Simulation summary

Crystal; Space group; Functional; Remark; Result
C4H8F2O6Pb2S2; C2/c; r2SCAN+rVV10; -; enthalpy of formation -1.0 eV/atom
HoFe5Al7; Imm2; r2SCAN; -; volume 14 Å3/atom
CuGaO2; Pna2_1; r2SCAN + spin-orbit coupling; "The undoped crystal's own electrons and holes change the coefficient by 10 μV/K or more up to 10²⁰ per cm³ at 600 K and up to 10²¹ at 900 K, and the second set's often at heavier doping and lower temperature too. Those values, of which some even have their sign reversed, hang on the gap, and on giving electrons and holes the same relaxation time. r2SCAN usually makes a gap too narrow. HSE06 gives these bands a gap of 1.53 eV; The holes are so heavy that they may hop rather than move in bands, which the calculation assumes"; "intrinsic c-axis conductivity per unit relaxation time (σ_c/τ) at T = 300 K 0.00025 ×10¹⁸ per Ω m s; intrinsic c-axis conductivity per unit relaxation time (σ_c/τ) at T = 600 K 0.11 ×10¹⁸ per Ω m s; intrinsic c-axis conductivity per unit relaxation time (σ_c/τ) at T = 900 K 0.98 ×10¹⁸ per Ω m s"
Hf2GaN; P6_3/mmc; HISS; -; frequency of the lowest Γ-point optical mode (negative values denote imaginary frequencies) 61.99 cm-1